First-principles data

ordered Hf0.75Ti0.25O2 in P-1
functional: r²SCAN
rms vibrational amplitude of hafnium along a single axis at T = 298 K: 0.054 Å
rms vibrational amplitude of titanium along a single axis at T = 298 K: 0.065 Å
rms vibrational amplitude of oxygen along a single axis at T = 298 K: 0.073 Å

Ac1 Co1 H6 in R-3m
functional: r²SCAN shifted to the HSE06 gap
long-wavelength refractive index: 2.25
ion-clamped dielectric constant: 5.04
refractive index at 589 nm: 2.33
optical birefringence (λ → ∞): 0.016
589 nm birefringence: 0.022
Abbe number: 20

Mg1 Rh3 Sc4 in P4/mmm
functional: r²SCAN
remark: metallic, and in good metals electrons carry most of the heat
K/μ: 3.24
longitudinal speed of sound: 5.15 km s⁻¹
transverse wave speed cT: 2.41 km s⁻¹
average sound velocity: 2.71 km s⁻¹
Debye temperature TD: 310 K
minimum lattice thermal conductivity κ_min: 0.82 W/m·K

Mo1 S1 Se1(0001) surface in P-3m1, top layer S, then Mo
functional: r²SCAN+rVV10
outward relaxation of surface S atoms relative to the slab center: 0.01 Å

Se8 V9 in P1
functional: r²SCAN
magnetic moment: 0.00 μB/atom

GdTiO3 in Pnma
functional: r²SCAN
Curie temperature: 172 K
magnetic ordering temperature in the mean-field approximation: 249 K
paramagnetic Curie temperature θp: -27 K
spin-wave bandwidth: 289 meV
spin-wave stiffness constant D: 60 meV Å²
exchange stiffness coefficient: 2.4 pJ/m
measured: Curie temperature 36 K (perovskite)

P4/mmm TiAl(110) on R-3m KErS2(0001)
functional: r²SCAN+rVV10
closest atomic contact across the interface: 3.62 Å
potential step due to the interface dipole: 2.19 eV

Mg2 N2 Zn1 in I4/mmm
functional: r²SCAN+SOC
spin splitting of the valence band: 0.00 meV
valence-band linear Rashba/Dresselhaus spin-splitting coefficient: 0.00 eV Å
SOC-induced conduction-band spin splitting: 0.00 meV
coefficient α of the linear-in-k spin splitting in the conduction band: 0.00 eV Å

Al3 Ga2 N3 P2 in R3m
functional: HSE
cell volume per atom: 14.2 Å3/atom

Cr2 Ga1 O8 Rb1 in C2/m, O-site vacancy, 8j site at (0.02, 0.25, 0.33), in equilibrium with the host's decomposition products
functional: r²SCAN with HSE06 band edges
remark: further charges may be stable
defect formation energy E^f for a mid-gap Fermi level: 1.81 eV

Ba2PtAu in Amm2
functional: r²SCAN
intraband plasma frequency: 3.85 eV
rms band velocity at the Fermi level: 5.73 ×10⁵ m/s
ρ0 × λ: 20.0 ×10⁻¹⁶ Ω m²
smallest intraband plasma frequency: 3.38 eV
largest principal value of ωp: 4.24 eV
ρλ along the most favorable axis: 17.6 ×10⁻¹⁶ Ω m²

Co5 Fe1 Pt12 in Cmmm
functional: r²SCAN
magnitude of ms(Fe) with SOC: 3.41 μ_B
magnitude of ms(Co) with SOC: 2.23 μ_B
magnitude of ms(Pt) with SOC: 0.29 μ_B
total spin moment (SOC included): 17.33 μB per formula unit

Cu1 S3 Sb1 in R-3, for T = 300 K
functional: r²SCAN+rVV10
lattice thermal conductivity along the a axis within a single 100 nm grain: 7.8 W/m·K
intragrain lattice thermal conductivity along b for a grain size of 100 nm: 7.8 W/m·K
κL ∥ c (within one 100 nm grain): 1.0 W/m·K

Rh2TiIn in Fm-3m
functional: r²SCAN
cell volume per atom: 15.5 Å3/atom

Ag1 As1 Hf1 O5 in C2/c
functional: r²SCAN+SOC
spin splitting of the valence band: 0.00 meV
valence-band linear Rashba/Dresselhaus spin-splitting coefficient: 0.00 eV Å
SOC-induced conduction-band spin splitting: 0.00 meV
coefficient α of the linear-in-k spin splitting in the conduction band: 0.00 eV Å

BaSr2ZrO5 in Immm, holes
functional: HSE06+SOC
thermopower at 600 K for a doping level of 1e+18 cm⁻³: 811 uV/K
thermopower at 600 K for a doping level of 1e+19 cm⁻³: 612 uV/K
thermopower at 600 K for a doping level of 1e+20 cm⁻³: 414 uV/K
thermopower at 600 K for a doping level of 1e+21 cm⁻³: 216 uV/K

Cu2ZnSiSe4 in Pmn21, holes
functional: r²SCAN+SOC
remark: The undoped crystal's own electrons and holes change the coefficient by 10 μV/K or more up to 10¹⁸ per cm³ at 900 K, and the second set's often at heavier doping and lower temperature too. Those values hang on the gap, and on giving electrons and holes the same relaxation time. r2SCAN usually makes a gap too narrow. HSE06 gives these bands a gap of 1.64 eV
thermopower at 600 K for a doping level of 1e+18 cm⁻³: 594 uV/K
thermopower at 600 K for a doping level of 1e+19 cm⁻³: 398 uV/K
thermopower at 600 K for a doping level of 1e+20 cm⁻³: 217 uV/K
thermopower at 600 K for a doping level of 1e+21 cm⁻³: 106 uV/K

Li1 Mn1 S5 Y2 in Cmc21
functional: r²SCAN
maximum integrated spin magnetization within an atomic sphere: 3.42 μ_B
energy of the lowest competing magnetic order relative to the lowest altermagnetic order: -85 meV per magnetic atom

Mn3 Si1 in Pm-3n, spin-restricted
functional: r²SCAN
N(E) within ~0.2 eV of EF: 1.514 states/eV per atom

Au1 La2 O1 P2 in C2/m
functional: r²SCAN+SOC
remark: The undoped crystal's own electrons and holes change the coefficient by 10 μV/K or more up to 10¹⁹ per cm³ at 300 K, up to 10²⁰ at 600 K and up to 10²⁰ at 900 K, and the second set's often at heavier doping and lower temperature too. Those values, of which some even have their sign reversed, hang on the gap, and on giving electrons and holes the same relaxation time. r2SCAN usually makes a gap too narrow. HSE06 gives these bands a gap of 0.18 eV
thermoelectric power of the undoped crystal along its least conducting principal axis at 300 K: -182 uV/K
thermoelectric power of the undoped crystal along its least conducting principal axis at 600 K: -203 uV/K
thermoelectric power of the undoped crystal along its least conducting principal axis at 900 K: -216 uV/K

Ag1 N1 V1 Zr2 in P4/mmm
functional: r²SCAN
principal EFG component Vzz at the Zr site: -12.2 ×10²¹ V/m²
quadrupole asymmetry parameter for zirconium: 0.15
Zr quadrupolar coupling magnitude: 52.1 MHz
highest nuclear quadrupole resonance frequency of zirconium: 15.6 MHz
principal EFG component Vzz at the V site: -10.6 ×10²¹ V/m²
quadrupole asymmetry parameter for vanadium: 0.00

Zr3GeC in Cmcm
functional: r²SCAN
shear modulus μ: 95.6 GPa
elastic modulus: 237 GPa
transverse contraction ratio: 0.24
density ρ: 6.79 g cm⁻³
bulk modulus under hydrostatic loading: 152 GPa
universal elastic anisotropy (AU): 0.43

ordered Hg0.75Zn0.25S in P-43m, Li on the Zn site, at the chemical potential limit most favorable to the defect
functional: r²SCAN+rVV10 with HSE06 band edges
defect formation energy E^f for a mid-gap Fermi level: 0.43 eV

H2 Rb2 S1 Se1 in Pm
functional: r²SCAN
cell volume per atom: 28.1 Å3/atom

Ge1 Pt2 Sb1 Sr1 in P21/m
functional: r²SCAN
interband ε2 at 0.5 eV: 55
interband ε2 at 0.75 eV: 41
interband ε2 at 1 eV: 31
interband ε2 at 1.25 eV: 23
interband ε2 at 1.5 eV: 20
interband ε2 at 2 eV: 11

Ge2 Mn1 Ti6 in P-62m
functional: r²SCAN
Fermi-level density of states: 0.77 per eV per atom

Ir1 Rh1 Sr1 in Imma
functional: r²SCAN
mean Sr Bader volume: 16.1 Å³
mean Rh Bader volume: 19.4 Å³
mean Ir Bader volume: 21.5 Å³

ordered Ge0.5Si0.5S2 in I-4
functional: r²SCAN
elastic constant C11: 51.9 GPa
elastic constant C12: -1.5 GPa
elastic constant C13: 26.7 GPa
elastic constant C33: 49.5 GPa
elastic constant C44: 31.9 GPa
elastic constant C66: 14.8 GPa

non-crystalline Ta-Pb-Zr-O (cation ratio Ta:Pb:Zr = 54:25:21)
functional: r²SCAN+rVV10
remark: a learned potential made the glass
average BEC of O: -2.52 e
average BEC of Pb: 3.22 e
average BEC of Ta: 5.81 e
average BEC of Zr: 5.43 e

Sn5Te4S in I4/mmm
functional: r²SCAN+rVV10
reflectance at a wavelength of 450 nm: 68 %
reflectance at a wavelength of 550 nm: 71 %
reflectance at a wavelength of 633 nm: 72 %
reflectance at a wavelength of 650 nm: 71 %

YCdInCl6 in P-31c
functional: r²SCAN+rVV10
K/μ: 3.24
longitudinal speed of sound: 2.94 km s⁻¹
transverse wave speed cT: 1.37 km s⁻¹
average sound velocity: 1.55 km s⁻¹
Debye temperature TD: 148 K
minimum lattice thermal conductivity κ_min: 0.33 W/m·K

B4 Mo1 Y1(100) surface in Pbam, top layer B (out of YMoB), then B, YMo (out of YMoB), B, B, B, B, YMoB, B, B, YMoB and B, from the bulk band edges
functional: r²SCAN
surface IP: 4.46 eV